| Formula | Space group | Functional | Remark | Result |
|---|---|---|---|---|
| PdRhV6 | Pm-3, cubic | BEEF-vdW | - | volume of the unit cell (8 atoms) 110.6 Å³ |
| MoO5P | P4/n, tetragonal | r²SCAN | - | unit-cell volume 164.5 Å³; number of formula units Z 2; volume per atom 11.75 Å³ |
| MgSe4TeZn4 | C2, monoclinic | r²SCAN | - | unit cell volume 490.7 Å³; number of formula units Z 2 |
| AuSnZn2 | P4/mmm, tetragonal | PET-MAD-S 1.6 (machine-learned potential) | - | unit-cell volume 74.46 Å³; number of formula units Z 1; volume per atom 18.62 Å³ |
| ordered Mg0.25Zn0.75O | P-4m2, tetragonal | MACE-MPA-0 (machine-learned potential) | - | cell volume (8 atoms) 98.94 Å³ |
| MnZnSeTe | P3m1 | revTPSS | not the ground state | volume of the unit cell 83.85 Å³; number of atoms in the cell 4 |
| MoTe4V | P-6m2, hexagonal | rVV10 | - | conventional cell volume 159.6 Å³; number of atoms in the cell 6 |
| BiLi2O6Sb | R3, rhombohedral | r²SCAN | - | unit cell volume (hexagonal axes) 356.1 Å³; number of formula units Z 3; volume per atom 11.87 Å³ |
| body-centered cubic potassium metal | - | optB88-vdW | - | unit cell volume 123.8 Å³; number of atoms in the cell 2 |
| K2PrI5 | Pnma | r2SCAN+rVV10 | - | cell volume V (32 atoms) 1260 Å³; volume per atom 39.38 Å³ |
| O8Si2SnZr | Immm, orthorhombic | PBEsol | - | unit-cell volume (Z = 2) 243.2 Å³; volume per atom 10.13 Å³ |
| Fe2GdGe7Ho2 | Amm2, orthorhombic | PBE+U | - | volume of the conventional unit cell (24 atoms) 446.2 Å³ |
| Sc2SeSi | Cmcm, orthorhombic | SevenNet-l3i5 (machine-learned potential) | - | unit cell volume 309.9 Å³; number of formula units Z 4 |
| cadmium(II) sulfide | P-6m2, hexagonal | PBE+D3 | - | volume of the conventional unit cell 41.75 Å³; number of atoms in the cell 2 |
| AgCu2SbTe4 | I-42m | PBEsol | - | unit cell volume (16 atoms) 458.6 Å³ |
| HfSnO4 | Cmmm | LDA | - | conventional cell volume 144.0 Å³; number of formula units Z 2 |